## cubic PrBi (praseodymium bismuthide) [Fm-3m]
r2SCAN+rVV10 results
σ_abs/V for a small spherical nanoparticle in water at λ = 400–700 nm: 12 μm²/μm³
σ_abs/V for a small spherical nanoparticle in water at λ = 700–1350 nm: 5.5 μm²/μm³

## Fe8Ir [I4/mmm], (301) surface
r²SCAN results
surface formation energy: 2.54 J m-2